Simulation summary

According to r2SCAN with HSE06 band edges, the point defect C<sub>O</sub> in orthorhombic Y<sub>3</sub>O<sub>4</sub>Br (Cmcm) (site 8f at 0 0.27 0.09) (remark: further charges may be stable) has a trap level E<sub>t</sub> − E<sub>v</sub> (+3/+4) of 1.14 eV, a trap depth E<sub>c</sub> − E<sub>t</sub> (+3/+4) of 4.64 eV, a trap level E<sub>t</sub> − E<sub>v</sub> (+2/+3) of 1.87 eV, a trap depth E<sub>c</sub> − E<sub>t</sub> (+2/+3) of 3.90 eV, a trap level E<sub>t</sub> − E<sub>v</sub> (+1/+2) of 2.53 eV and a trap depth E<sub>c</sub> − E<sub>t</sub> (+1/+2) of 3.24 eV.